Ti3Zn2 [#139], (103) surface plane | r2SCAN | surface energy σ 1.99 J/m2
Ni5Ir2Zn [P4/mmm], (201) surface | r2SCAN | surface energy σ 1.94 J/m2
AlFeRh2 [#225], (111) surface plane | r2SCAN | surface energy σ 2.45 J/m2
ZrTaW2C4 [P21/m], (010) surface, 7.8 Å film | PBEsol | surface energy σ 3.19 J/m2
CoO(OH) [R3m], (01-18) surface, no spin | r2SCAN+rVV10 (remark: may be polar) | surface energy σ 1.53 J/m2
AsPdZr [#59], (010) surface plane | r2SCAN | surface energy σ 1.34 J/m2
MnFe2Co3 [Cmmm], (010) surface, 4.0 Å film | PBEsol | surface energy σ 2.57 J/m2
Fe3Se4 [#12], (20-1) surface plane, Se-terminated, with Se and Fe beneath | r2SCAN | surface energy σ 0.05 J/m2
TaPd2 [Immm], (031) surface | r2SCAN+rVV10 | surface energy σ 2.60 J/m2
Au3Os5Ta24 [#123], (112) surface plane | r2SCAN | surface energy σ 2.66 J/m2
Al3NiSc3Si2 [#189], (10-10) surface plane, 11.3 Å thick film | LDA (remark: doubtful: it includes the strain energy of another functional's geometry) | surface energy σ 1.65 J/m2
CaPd2Ge2 [I4/mmm], (101) surface, ending in half a plane of Ca over Pd | r2SCAN | surface energy σ 1.06 J/m2
ZnIn2SnP4 [I-4], (123) surface | r2SCAN+rVV10 | surface energy σ 1.04 J/m2
Nb3OSc [#123], (001) surface plane | PBEsol | surface energy σ 1.43 J/m2
OPdSc3 [#63], (110) surface plane, 6.4 Å thick film | r2SCAN | surface energy σ 1.41 J/m2
N5Ta2W [#12], (20-3) surface plane | r2SCAN | surface energy σ 1.01 J/m2